DFT results

r2SCAN+rVV10 with HSE06 band edges run on Ni2Si(001)/SrTiN2(001) contact (remark: this method failed a lab check: a barrier's change between two metals on one substrate) finished: n-type Schottky barrier = 0.164 eV, p-type Schottky barrier = 1.75 eV
rVV10 run on Cu2PbCl6 (No. 146) finished: formation energy per atom = -0.80 eV atom⁻¹
r2SCAN meta-GGA run on ReAlSi (P4/nmm) finished: calculated band gap E_g = 0.60 eV
WC run on CaPb3Ag4Bi4 (No. 8) finished: electronic density of states near the Fermi level (within about 0.4 eV) = 0.274 states/eV per atom
r2SCAN+rVV10 run on In4Se2S3 (C2/m) finished: net magnetization = 0.00 Bohr magnetons per atom
r2SCAN meta-GGA run on Ni5Ru (No. 59) finished: mean atomic volume = 11.2 Å3/atom
r2SCAN meta-GGA run on MgHf4N5 (No. 87), (310) slab finished: specific surface energy = 1.66 J/m²
HSE06 + SOC run on Cu2CdGeTe4 (No. 121) finished: Seebeck coefficient at zero doping and T = 300 K = -216 uV/K, Seebeck coefficient at zero doping and T = 600 K = -128 uV/K, Seebeck coefficient at zero doping and T = 900 K = -82 uV/K
r2SCAN+rVV10 shifted to the HSE06 gap run on Rb3ScSb2Te6 (C2/m) finished: calculated absorption edge offset above E_g = 0.11 eV, photon energy at which the direct absorption coefficient reaches 10 μm⁻¹ = 1.84 eV, absorption coefficient at 589 nm from direct transitions = 35 per μm, ideal PCE at 0.5 μm absorber thickness (direct transitions only) = 24.7 %
r2SCAN meta-GGA run on NdZn2 (No. 74) finished: imaginary part of the interband dielectric function at 0.5 eV = 46, imaginary part of the interband dielectric function at 0.75 eV = 49, imaginary part of the interband dielectric function at 1 eV = 38, imaginary part of the interband dielectric function at 1.25 eV = 31, imaginary part of the interband dielectric function at 1.5 eV = 22, imaginary part of the interband dielectric function at 2 eV = 17
r2SCAN+rVV10 run on a-Ge0.48Se0.4Te0.12 (remark: a learned potential made the glass; this method failed its lab check; its conductivities tend to be low) finished: thermal conductivity at 600 K from Allen-Feldman theory = 0.190 W/(m K)
r2SCAN+rVV10 run on C10H16N6NiO6 (No. 14) finished: energy offset ΔE to the next same-spin valence band = 0.00 eV, absolute energy difference between the majority- and minority-spin VBMs = 0.88 eV
r2SCAN meta-GGA run on Pt7SnP2 (No. 139) finished: real part of the dielectric function at 633 nm = -2.6, Im(ε) at 633 nm = 22
r2SCAN+U+rVV10 run on rubidium cobalt trichloride (RbCoCl3) (No. 194) finished: Weiss constant θ = -49 K
r2SCAN+rVV10 run on samarium(III) bromide (SmBr3) (No. 63) (remark: 4f levels left out) finished: E above hull = 0.0 meV per atom, crystal density = 5.56 g/cm³ [lab value: density 5.4 g/cm³ (rhombic)]
r2SCAN meta-GGA run on LaRhSbO (No. 129) finished: volume-normalised absorption cross-section of a small spherical particle in water over 400–700 nm = 13 μm²/μm³, volume-normalised absorption cross-section of a small spherical particle in water over 700–1350 nm = 7.0 μm²/μm³
r2SCAN+U run on Ba4CoRe2O12 (No. 166), T = 300 K finished: phonon frequency below which 50% of the heat is carried = 55 cm^-1, phonon frequency below which 90% of the heat is carried = 290 cm^-1
r2SCAN meta-GGA run on La8CoRh2 (No. 12) finished: shortest La–Co bond length = 2.63 Å, shortest La–Rh bond length = 2.87 Å
r2SCAN meta-GGA run on RaAm(CO3)2F (No. 166) finished: effective density of states for holes at room temperature = 6.1e+20 per cm³, energy offset ΔE to the next same-spin valence band = 0.00 eV, absolute energy difference between the majority- and minority-spin VBMs = 1.02 eV
HSE06 hybrid DFT run on SrCaAgBi (No. 216) finished: calculated lowest direct bandgap = 0.17 eV, calculated E_g^SOC = 0.00 eV
r2SCAN+rVV10 run on P63/mmc Ho(0001) on Fm-3m Al(111) finished: W_sep = 2.66 J/m², minimum interfacial distance = 2.88 Å, CPD = -0.743 eV
r2SCAN meta-GGA run on Fe2Pd (I4/mmm) finished: maximum atomic magnetic moment μ_max = 3.07 μB, J_s = 1.87 T, magnitude of the spin polarisation of the Fermi-level density of states = 72 %, energy by which FM order is favored over the best competing order = 9.3 meV per magnetic atom
r2SCAN meta-GGA run on Ca3RhZn3 (No. 12) finished: volume-normalised absorption cross-section of a small spherical particle in water over 400–700 nm = 30 μm²/μm³, volume-normalised absorption cross-section of a small spherical particle in water over 700–1350 nm = 5.8 μm²/μm³
r2SCAN meta-GGA run on VCrPd4 (P4/mmm) finished: Drude plasma frequency = 4.00 eV, rms electron group velocity at E_F = 2.85 ×10⁵ m/s, ω_p,min = 2.79 eV, Drude plasma energy (maximum over directions) = 4.48 eV